Calculated properties

We ran DFT-r2SCAN on cubic intermetallic MgWRu2 (Fm-3m, no. 225) and found that its total magnetic moment per formula unit is 0.00 μB.
When CrTi2N3 (Immm) is calculated with DFT-PBEsol, the total magnetic moment is 1.82 μB/formula unit.
We ran DFT-r2SCAN on rhombohedral intermetallic Au6Zn8Sn (R-3, no. 148) and found that its magnetic moment is 0.00 μB/formula unit.
When orthorhombic W2Si3O12 (Cccm, no. 66) is calculated with DFT-PBEsol, the net magnetic moment is 0.00 μB/formula unit.
When orthorhombic intermetallic TaW2 (Cmcm, no. 63) is calculated with DFT-r2SCAN, the total spin moment per formula unit is 0.00 μB.
We ran DFT-r2SCAN on orthorhombic Sc3AsSe2 (Immm, no. 71) and found that its total spin moment is 0.00 μB/formula unit.
When VMo31O48 (R3) is calculated with r2SCAN+U, the total magnetic moment is 1.00 μB/formula unit.
We ran DFT-r2SCAN on Y4Ni2Ge3Si3 (P6/mmm) and found that its magnetic moment is 0.00 μB per formula unit.
When Sc2Ga (P63/mmc) is calculated with DFT-r2SCAN, the total magnetic moment per formula unit is 0.9 μB.
When trigonal actinium manganese platinum oxide (AcMnPtO6) (P312, no. 149) is calculated with DFT-r2SCAN, the total magnetic moment per formula unit is 2.00 μB.
We ran r2SCAN+rVV10 on tetragonal nickel telluride (Ni8Te) (I4/mmm, no. 139) and found that its magnetic moment per formula unit is 3.93 μB.
When TaNiGe (Pnma) is calculated with DFT-r2SCAN, the total magnetic moment is 0.00 μB per formula unit.